Task: estimate the r²SCAN result for Cu2Ca3O4F2 (I4/mmm).
Answer: energy above hull 68 meV/atom, cohesive energy 5.02 eV/atom and density 4.30 g/cm³

Q: What does r²SCAN give for MoAlSbO6 (P-31c)?
A: The energy above hull is 127 meV/atom, the cohesive energy is 5.33 eV/atom, the density is 5.97 g/cm³ and the formation energy with spin-orbit coupling is -2.125 eV/atom.